Calculated properties

O4 Ta1 Tl1 [P2/c] / r2SCANh / theoretical band gap: 3.6 eV